Task: estimate the r2SCAN result for silver lanthanum molybdate (LaAgMo2O8) (space group #82).
Answer: maximum polar-mode LO frequency ω_LO 896 cm⁻¹

Q: What does HSE06 give for MnO2Zn (space group #33)?
A: The size of the largest magnetic moment inside any manganese atomic sphere is 4.05 μ_B.

Task: estimate the r2SCAN result for AlSSeSn (space group #46).
Answer: average distance from Se to its 2 nearest neighbors 2.423 Å

Q: What does r²SCAN with HSE06 band edges give for antisite thallium on the potassium sublattice in KO2Tl (space group #166) (remark: further charges may be stable)?
A: The emission bandwidth at 300 K for hole capture by a center of charge 0 is 0.43 eV.

Task: estimate the HSE06 result for Be4CdS5 (space group P3m1).
Answer: formation energy per atom -0.98 eV per atom

Q: What does r²SCAN+rVV10 give for CrSbSe3 (space group P21/m)?
A: The main component V_zz of the EFG tensor at Cr is 0.74 ×10²¹ V/m², the asymmetry parameter of the electric field gradient at Cr is 0.74, the Cr quadrupolar coupling constant C_Q (absolute value) is 2.68 MHz, the max. NQR freq. (Cr) is 1.46 MHz, the main component V_zz of the EFG tensor at Sb is -12.1 ×10²¹ V/m² and the asymmetry parameter of the electric field gradient at Sb is 0.27.

Task: estimate the r2SCAN result for ScMnGa4 (space group Pmma).
Answer: Mn–Ga nearest-neighbor distance 2.56 Å, distance between nearest gallium atoms 2.62 Å and Sc–Ga nearest-neighbor distance 2.83 Å

Task: estimate the r2SCAN result for V8W3Zr (space group #156).
Answer: volume-normalized absorption cross section of a small nanosphere in water (400–700 nm) 9.2 μm²/μm³ and volume-normalized absorption cross section of a small nanosphere in water (700–1350 nm) 2.9 μm²/μm³

Task: estimate the r2SCAN result for Mo2NbTa2 (space group #12).
Answer: reflectance at 450 nm 56 %, reflectance at 550 nm 55 %, reflectance at 633 nm 57 % and reflectance at 650 nm 58 %

Q: What does PBEsol give for RaSe3Sr2 (space group #164)?
A: The lowest zone-center optical phonon frequency (negative if imaginary) is 58.45 cm⁻¹, the ε_∞ (isotropic average) is 5.441, the mean long-wavelength refractive index is 2.333 and the birefringence Δn (n_e − n_o) is 0.018.

Task: estimate the r2SCAN result for BiCl6MgTl (space group #149) (+2.4% biaxial strain parallel to (11-20), zero out-of-plane strain).
Answer: E_strained − E_unstrained 4.197 meV atom⁻¹ and average of the two in-plane principal stresses (tension taken as positive) 0.848 GPa

Q: What does r2SCAN give for AsHfS (space group #71)?
A: The n(Hf 5d) per atom summed over filled states is 2.8, the n(As 4s) per atom summed over filled states is 1.6, the arsenic 4s band centre (filled states only, Fermi level at zero) is -10.99 eV, the n(As 4p) per atom summed over filled states is 3.6, the arsenic 4p band centre (filled states only, Fermi level at zero) is -3.16 eV and the n(S 3p) per atom summed over filled states is 4.6.

Task: estimate the MACE-MPA-0 (machine-learned potential) result for a neutral vacancy on the cobalt sublattice in Co2TaTi (space group #123) (32-atom supercell, elemental reference states).
Answer: formation energy E_f 1.50 eV

Task: estimate the r2SCAN result for Pd6Te (space group R-3m).
Answer: volume 15.9 Å3/atom

Q: What does HSE06 give for Si(001)/NiSi(212) heterointerface with Se atoms occupying Si sites (1.69×10¹⁴ atoms/cm²) (remark: an idealized interface; the same calculation in r2SCAN failed its lab check)?
A: The Schottky barrier height for electrons is 0.42 eV and the Schottky barrier height for holes is 0.73 eV.

Q: What does r²SCAN+rVV10 with HSE06 band edges give for a cadmium interstitial in hexagonal caesium cadmium bromide (in the growth environment that most promotes this defect) (remark: further charges may be stable)?
A: The charge-state +2 formation energy (E_F at the VB maximum) is -2.47 eV, the charge-state +1 formation energy (E_F at the VB maximum) is -0.15 eV and the charge-state 0 formation energy (E_F at the VB maximum) is 2.49 eV.

Task: estimate the r2SCAN result for the 119Sn Mössbauer effect in InSnSrZn2 (space group #107).
Answer: Sn Mössbauer isomer shift with respect to CaSnO3 or SnO2 1.87 mm/s, quadrupolar splitting for Sn -0.31 mm/s, main component V_zz of the EFG tensor at Sn 3.77 ×10²¹ V/m² and asymmetry parameter of the electric field gradient at Sn 0.00

Task: estimate the r2SCAN result for Ta5Al4 (space group P63/mcm).
Answer: mean atoms-in-molecules (AIM) basin volume for Ta 19.2 Å³ and mean atoms-in-molecules (AIM) basin volume for Al 13.4 Å³

Task: estimate the r2SCAN result for Cr3KS5 (space group #12).
Answer: formation energy per atom -1.18 eV per atom

Q: What does r2SCAN give for AuCuGa2O4 (space group #187)?
A: The maximum polar-mode LO frequency ω_LO is 757 cm⁻¹.

Q: What does r²SCAN+rVV10 give for C10H6Br6HgN2 (space group #12)?
A: The elastic modulus c11 is 27.2 GPa, the elastic modulus c12 is 8.0 GPa, the elastic modulus c13 is 8.6 GPa, the elastic modulus c22 is 28.0 GPa, the elastic modulus c23 is 7.9 GPa and the elastic modulus c33 is 23.7 GPa.

Task: estimate the r²SCAN+rVV10 result for Ba2FeSbSe5 (space group Pnma).
Answer: main component V_zz of the EFG tensor at Ba -1.84 ×10²¹ V/m², asymmetry parameter of the electric field gradient at Ba 0.71, Ba quadrupolar coupling constant C_Q (absolute value) 10.5 MHz, max. NQR freq. (Ba) 5.66 MHz, main component V_zz of the EFG tensor at Fe -2.93 ×10²¹ V/m² and asymmetry parameter of the electric field gradient at Fe 0.77

Q: What does PBEsol give for BaCu2P4 (space group Fddd)?
A: The volume is 19.8 Å3/atom.

Q: What does r²SCAN + spin-orbit coupling give for BaN4ZnZr2 (space group #63) (remark: The undoped crystal's own electrons and holes change the coefficient by 10 μV/K or more up to 10¹⁹ per cm³ at 900 K, and the second set's often at heavier doping and lower temperature too. Those values hang on the gap, and on giving electrons and holes the same relaxation time. r2SCAN usually makes a gap too narrow. HSE06 gives these bands a gap of 1.49 eV)?
A: The 600 K thermoelectric power (TEP) without doping is -430 μV/K and the 900 K thermoelectric power (TEP) without doping is -327 μV/K.

Q: What does r2SCAN give for La2AgGa (space group P4/mmm)?
A: The net magnetization is 0.12 μ_B/atom.

Q: What does r²SCAN+rVV10 shifted to the HSE06 gap give for BaLu2Te4 (space group #62)?
A: The static index of refraction (electronic only) is 2.76, the electronic dielectric constant is 7.62, the refractive index at 589 nm is 3.13, the long-wavelength Δn is 0.059, the double refraction for 589 nm light is 0.132 and the direct optical absorption onset E_onset at 1 μm⁻¹ is 2.21 eV.

Task: estimate the r2SCAN result for Ca5Ga6Mg (space group #71).
Answer: Mg–Ga nearest-neighbor distance 2.79 Å, distance between nearest gallium atoms 2.81 Å and Ca–Ga nearest-neighbor distance 3.01 Å

Task: estimate the r²SCAN + spin-orbit coupling result for free carriers (electrons) in silver bismuthate (AgBiO3) (space group #148) (remark: The undoped crystal's own electrons and holes change the coefficient by 10 μV/K or more up to 10²⁰ per cm³ at 300 K, up to 10²⁰ at 600 K and up to 10²⁰ at 900 K, and the second set's often at heavier doping and lower temperature too. Those values hang on the overlap, and on giving electrons and holes the same relaxation time. r2SCAN can close a real gap. HSE06 gives these bands no gap).
Answer: Seebeck coefficient S at T = 600 K and doping concentration 1e+18 cm⁻³ -43 μV/K, Seebeck coefficient S at T = 600 K and doping concentration 1e+19 cm⁻³ -44 μV/K, Seebeck coefficient S at T = 600 K and doping concentration 1e+20 cm⁻³ -46 μV/K and Seebeck coefficient S at T = 600 K and doping concentration 1e+21 cm⁻³ -26 μV/K

Q: What does r²SCAN+rVV10 give for AgLa2Sb (space group #123)?
A: The ε_2 at 3 eV excluding the intraband (Drude) term is 12 and the ε_2 at 5 eV excluding the intraband (Drude) term is 7.3.

Task: estimate the r²SCAN+rVV10, against HSE06's band edges result for Sb on Te's site in NaLiTe (space group Pnma).
Answer: donor ionisation energy (E_C − E_D) 2.88 eV, E_A − E_V of the dopant 1.06 eV and min(E_T − E_V, E_C − E_T) for the deepest defect level 1.06 eV

Task: estimate the HSE06 result for phosphorus on a lattice site in diamond (carbon) (remark: shallow levels aren't counted).
Answer: highest stable charge state 1 e and lowest stable charge state 0 e

Task: estimate the r2SCAN result for CaGaO(BO3) (space group Ccc2).
Answer: ⟨q_Bader⟩(Ca) 1.65 e, ⟨q_Bader⟩(Ga) 1.95 e, ⟨q_Bader⟩(B) 2.41 e and ⟨q_Bader⟩(O) -1.50 e